Within r2SCAN meta-GGA, the vanadium tin oxide V₃SnO₈ (No. 71) is found to have a unit cell volume of 248.5 Å³ and a number of atoms in the cell of 24.
the calcium yttrium manganese oxide Ca₂YMn₃O₉ (No. 62) was studied in r2SCAN+U, where its unit cell volume equals 639.6 Å³ and its number of formula units Z equals 4.
Within DFT (PBEsol), KBiSTe (No. 160) is found to have a unit cell volume (hexagonal axes) of 372.0 Å³, a number of atoms in the cell of 12 and a volume per atom of 31.00 Å³.
Mg₄InPSe₄ (No. 156) was studied in r2SCAN+rVV10, where its unit cell volume equals 214.2 Å³ and its number of formula units Z equals 1.